Simulation summary

1. NbTiN2 in P4/mmm: rev-vdW-DF2 unit cell volume (Z = 1) 40.97 Å³, volume per atom 10.24 Å³
2. RuB in P63/mmc: PET-OMat-S (machine-learned potential) conventional cell volume (4 atoms) 40.97 Å³
3. Zr2Rh in I4/mmm: r²SCAN+rVV10 volume of the unit cell (Z = 2) 114.4 Å³
4. KCo2As2 in I4/mmm: hybrid DFT (HSE06) unit cell volume (10 atoms) 189.4 Å³
5. CuZnPS4 in I-4, No. 82: hybrid DFT (HSE06) unit cell volume 271.3 Å³, number of formula units Z 2, volume per atom 19.38 Å³
6. BaPdCu5P2 in P4/mmm: DFT (r2SCAN) unit cell volume (Z = 1) 149.2 Å³
7. Sr2GeTcO6 in P4/mcc, No. 124: r²SCAN+rVV10 conventional cell volume 232.8 Å³, number of formula units Z 2, volume per atom 11.64 Å³
8. IrPt2 in P-3m1, No. 164: DFT (r2SCAN) unit-cell volume 44.76 Å³, number of formula units Z 1, volume per atom 14.92 Å³
9. Ti3NbMn4 in Fmmm: DFT-PBEsol cell volume V 831.9 Å³, number of formula units Z 8, volume per atom 13.00 Å³
10. Mg4InGa7Te16 in P-4, No. 81: DFT (r2SCAN) volume of the unit cell (28 atoms) 925.7 Å³, volume per atom 33.06 Å³
11. Li3PbGaTe4 in P-43m, No. 215: BLYP cell volume V (9 atoms) 311.2 Å³
12. cubic BaCl2 in Fm-3m, No. 225: PET-OMAD-S (machine-learned potential) unit cell volume (Z = 4) 380.6 Å³
13. Y3Rh2In in P4/mmm, No. 123: DFT-PBEsol volume of the conventional unit cell 129.4 Å³, number of atoms in the cell 6
14. CoSn2 in I4/mcm, No. 140: DFT-PBEsol unit cell volume (Z = 4) 212.8 Å³
15. BTe in Fmm2, No. 42: rev-vdW-DF2 volume of the unit cell (Z = 8) 337.9 Å³
16. TaNb2Si6 in C222, No. 21: DFT-PBE cell volume V 264.5 Å³, number of atoms in the cell 18
17. Pb2BeO3 in P321, No. 150: DFT-PBE cell volume V 142.7 Å³, number of atoms in the cell 6
18. KRbLi2I4 in Amm2: DFT (LDA) unit cell volume 565.2 Å³, number of formula units Z 2
19. Mn3V2O8 in P4332: r²SCAN+U conventional cell volume (Z = 4) 618.3 Å³
20. Sc3In2GaN6 in P-3m1, No. 164: DFT-PBEsol unit cell volume (12 atoms) 135.8 Å³
21. Mg2SiO4 in Fd-3m, No. 227: PW91 volume of the unit cell 540.3 Å³, number of atoms in the cell 56, volume per atom 9.648 Å³
22. NaCeCuCl6 in C2/c, No. 15: r²SCAN+rVV10 unit cell volume 911.9 Å³, number of atoms in the cell 36, volume per atom 25.33 Å³
23. Cs2LiFeCl6 in Fm-3m, No. 225: TPSS (remark: not the ground state) volume of the unit cell (40 atoms) 1067 Å³, volume per atom 26.69 Å³
24. As7PS12 in Pm, No. 6: r²SCAN+D3(BJ) volume of the conventional unit cell 432.5 Å³, number of atoms in the cell 20
25. SnS2 in Fd-3m, No. 227: DFT-PBEsol cell volume 1115 Å³, number of atoms in the cell 48, volume per atom 23.22 Å³
26. KF in Fm-3m: PET-MAD-S 1.6 (machine-learned potential) volume of the conventional unit cell (8 atoms) 150.6 Å³
27. H2CdO2 in Cm: SevenNet-l3i5 (machine-learned potential) unit cell volume (20 atoms) 209.2 Å³
28. Y2Fe15Ga2 in R-3m, No. 166: DFT-PBE unit-cell volume (hexagonal axes) 760.4 Å³, number of formula units Z 3
29. wurtzite ZnSe: DFT (r2SCAN) unit-cell volume 91.12 Å³, number of formula units Z 2
30. Ti2Ni2In in P4/mbm, No. 127: DFT (r2SCAN) unit cell volume (Z = 2) 147.3 Å³, volume per atom 14.73 Å³
31. SnPbS2 in Pm, No. 6: r²SCAN+rVV10 unit cell volume 99.86 Å³, number of atoms in the cell 4
32. SnHf3O8 in P2: DFT (r2SCAN) cell volume 144.8 Å³, number of formula units Z 1